Simulation summary

When Tl2HgSiTe4 [I-42m] is calculated with revPBE0, the calculated width of the largest electronic gap close to EF is 1.788 eV and the calculated gap between the highest occupied and lowest unoccupied levels is 1.788 eV.
We ran HSE12 on ordered Cs0.4Li0.6I [C2/m] and found that its calculated width of the largest electronic gap close to EF is 5.152 eV and its calculated gap between the highest occupied and lowest unoccupied levels is 5.152 eV.
We ran HISS on the neutral zirconium self-interstitial (Zr_{i}) in Ni2ZrSnO6 [R3] (40-atom host supercell) (remark: not the ground state; doubtful) and found that its calculated width of the largest electronic gap close to EF is 1.533 eV.
When cadmium-site mercury (HgCd) in ordered Mg0.75Cd0.25O [Cmmm] (1 out of 4) is calculated with DD-RSH-CAM, the calculated width of the largest electronic gap close to EF is 4.815 eV and the calculated gap between the highest occupied and lowest unoccupied levels is 4.815 eV.
We ran DD-r2SCANH on a neutral In vacancy (site 5 of 6) in In3GaSe2S2 [P3m1] (48-atom cell) (remark: doubtful) and found that its calculated width of the largest electronic gap close to EF is 0.996 eV, its cell spin magnetic moment is 0.500 μ_B and its largest local magnetic moment (spin contribution) is 0.053 μ_B.
We ran HSE06 hybrid DFT on neutral selenium on the tellurium site (SeTe) in MgCd2Se2Te [P3m1] (24-atom host supercell) and found that its calculated width of the largest electronic gap close to EF is 1.422 eV and its calculated gap between the highest occupied and lowest unoccupied levels is 1.422 eV.
We ran mBJ on oxygen-site arsenic (AsO) (site 2 of 3) in ZnSO4 [Pnma] (6.25% As-doped) (remark: doubtful) and found that its calculated width of the largest electronic gap close to EF is 2.794 eV.
We ran HISS on Al13Ge2P10Sb5 [P1] (middle pair) and found that its calculated width of the largest electronic gap close to EF is 0.865 eV and its calculated gap between the highest occupied and lowest unoccupied levels is 0.423 eV.
We ran ωB97X on CaHCl2 [P-1] and found that its calculated width of the largest electronic gap close to EF is 12.22 eV and its calculated gap between the highest occupied and lowest unoccupied levels is 12.22 eV.
We ran DD-r2SCANH on In7Te10 [R32] and found that its calculated width of the largest electronic gap close to EF is 1.979 eV and its calculated gap between the highest occupied and lowest unoccupied levels is 1.979 eV.
When gold-site magnesium (MgAu) (site 1 of 2) in KAuCl4 [P21/c] (1 out of 4) is calculated with r2SCAN meta-GGA, the calculated width of the largest electronic gap close to EF is 2.822 eV and the calculated gap between the highest occupied and lowest unoccupied levels is 1.195 eV.
When NiBiAsO5 [P-1] is calculated with r2SCAN+rVV10, the calculated width of the largest electronic gap close to EF is 2.472 eV and the calculated gap between the highest occupied and lowest unoccupied levels is 2.472 eV.
When zinc-site copper (CuZn) in MgHgZn2Se4 [I-42m] (1 out of 8) is calculated with HSE06 hybrid DFT, the calculated width of the largest electronic gap close to EF is 1.473 eV and the calculated gap between the highest occupied and lowest unoccupied levels is 0.000 eV.
When ordered Ga0.875Al0.125As [Cm] is calculated with HSE06 hybrid DFT, the calculated width of the largest electronic gap close to EF is 1.506 eV and the calculated gap between the highest occupied and lowest unoccupied levels is 1.506 eV.
When arsenic-site tin (SnAs) in KAs4O6Br [P6/mmm] (1 out of 12) is calculated with DFT (PBEsol), the calculated width of the largest electronic gap close to EF is 1.897 eV and the calculated gap between the highest occupied and lowest unoccupied levels is 0.327 eV.
When WO3 (hexagonal, P6/mmm) is measured, the optical gap is 3.17 eV (nanostructure, hydrothermal nanosheet film grown with 20% ethanol, UV-Vis Tauc plot). We ran HSE06 hybrid DFT on tungsten-site platinum (PtW) in hexagonal WO3 [P6/mmm] (16.7% Pt-doped) and found that its calculated width of the largest electronic gap close to EF is 0.851 eV, its calculated gap between the highest occupied and lowest unoccupied levels is 0.000 eV, its cell spin magnetic moment is 2 μ_B and its largest local magnetic moment (spin contribution) is 0.632 μ_B.